r²SCAN run on tetragonal BaS2Se (P-42_1m) finished: formation energy = -1.27 eV/atom